Computed values

Compound  Space group  Case  Method  Surface ionisation energy I at the semilocal level [eV]  Surface electron affinity χ from a semilocal functional [eV]
Li2PbZnO4  I-42m  (100) surface  r2SCAN+rVV10  7.70  6.54
chalcopyrite copper aluminum diselenide(110)  -  atoms: as cut  r2SCAN+rVV10  4.93  3.41
UTiO5(100)  Pbcm  -  r2SCAN+rVV10  8.09  6.50
SnTeO5(100)  P21/c  -  r2SCAN+rVV10  8.07  6.78
Be9Te6Se2Br2(001)  P-4m2  -  r2SCAN+rVV10  5.52  3.19
tetragonal scheelite bismuth vanadate(001)  I41/a  -  r2SCAN+rVV10  7.38  5.01
NbIO6(01-12)  R-3  -  r2SCAN+rVV10  9.54  7.30
LuInI4  P2/c  (100) surface  r2SCAN  5.80  3.00
2H-LiNbS2(0001)  P63/mmc  against: TiO2  r2SCAN+rVV10  2.00  1.10
rhombohedral cadmium metastannate(0001)  -  -  r2SCAN+rVV10  6.46  4.66
CsLaO2(0001)  P-3m1  -  r2SCAN  1.69  -0.04
ordered In0.0625Ga0.9375N(10-10)  P3m1  against: water  r2SCAN  5.83  3.69
TaS2I2(001)  P-1  -  r2SCAN+rVV10  5.39  3.82
LaLuAl2O6(11-20)  R3  against: SiC  r2SCAN  6.84  1.28
UWO6(01-12)  R-3  -  r2SCAN+rVV10  8.88  6.76
TlScSe2  R-3m  (11-20) surface  r2SCAN+rVV10  4.13  3.47
mercury titanate(01-15)  R-3c  -  r2SCAN+rVV10  6.27  4.44